orthorhombic LaNiIrAl5 in Imm2 | r2SCAN | mean atoms-in-molecules (AIM) basin volume for La 22.6 Å³ | mean atoms-in-molecules (AIM) basin volume for Ni 28.9 Å³ | mean atoms-in-molecules (AIM) basin volume for Ir 38.2 Å³ | mean atoms-in-molecules (AIM) basin volume for Al 10.6 Å³